r2SCAN predicts that Ir2Si on Si(111), with segregated Ga has a γ$_{int}$ of -0.18 J/m^2.
r2SCAN predicts that the MoNi$_4$/GaN(0001) metal-semiconductor junction has a γ$_{int}$ of 2.08 J/m^2.
r2SCAN gives the ErBi/AlN(000$\bar{1}$) metal-semiconductor junction a γ$_{int}$ of 1.06 J/m^2.
r2SCAN predicts that the TiSi$_2$/6H-SiC(0001) metal-semiconductor junction has a γ$_{int}$ of 2.20 J/m^2.